Simulation summary

chalcopyrite MgSiN2 (I-42d) / LAK / cell volume 169.6 Å³ / number of formula units Z 4